DFT results

Formula	Symmetry	Case	Functional	Result
PbS (100) (Fm-3m)/Ca3PN (100) (Pm-3m) stack	-	-	r2SCAN+rVV10	work of separation (WoS) 0.99 J m⁻²; shortest distance across the interface 2.16 Å
rhombohedral MgGa2SnO6	R3	-	PBEsol	calculated bandgap 2.5 eV
trigonal PuAm2O6	P-3m1	-	r2SCAN+U	closest Pu–O contact distance 2.32 Å; closest Am–O contact distance 2.33 Å
Zr3TiNb2Ge4	Amm2	+4.5% shear strain between [001] and [010]	BEEF-vdW	electronic DOS in a window of about ±0.2 eV centered on the Fermi energy 0.495 states/eV per atom
Ba5La19Bi3S29	P1	gap: HSE06, wavelength: 248, period: 100, width: 30, height: 150	r2SCAN with the gap of HSE06, with independent particles	n_film(248 nm) 2.72; film extinction coefficient at 248 nm 1.66
hexagonal TbAlB4	P6/mmm	-	r2SCAN	ΔHf -0.3 eV atom⁻¹
monoclinic Mg3MnSe4	P2/c	-	r2SCAN	mean atomic volume 20 Å³/atom
monoclinic Sb4O5Cl2	P21/c	-	r2SCAN+rVV10	effective hole mass for density of states calculations 0.60 m_e; effective valence band density of states (300 K) 1.2e+19 cm⁻³; ΔE(VB1–VB2) 0.46 eV
wurtzite InP	-	In on the P site (InP), in the growth that favours it most	r2SCAN+rVV10 with HSE06 band edges	E_form at the VBM (q = -2) 4.47 eV
tetragonal Na5Nd4Si4O16F	I-4	Cl at the O position (ClO), site 8g at 0.11 0.38 0.03	r2SCAN with HSE06 band edges	zero-phonon line for hole capture in charge state -1 4.91 eV; Franck–Condon shift for hole capture at charge -1 1.54 eV; mean energy of the phonons coupled to hole capture by a centre of charge -1 69 meV; lower bound on the Huang–Rhys factor S for hole capture in charge state -1 22.5; classical energy barrier for hole capture by multiphonon emission at charge -1 1.85 eV; peak photon energy emitted if hole capture by the -1 charge state is radiative 3.37 eV
NiMnSb (111) (F-43m)/Fe (111) (Im-3m) stack	-	-	r2SCAN+rVV10	work of separation (WoS) 4.86 J m⁻²; shortest distance across the interface 2.52 Å; contact potential 0.280 eV
La6Sb3Se2S	C2/m	-	r2SCAN+rVV10	elastic tensor component C11 152 GPa; elastic tensor component C12 22.4 GPa; elastic tensor component C13 24.3 GPa; elastic tensor component C22 114 GPa; elastic tensor component C23 65.3 GPa; elastic tensor component C33 110 GPa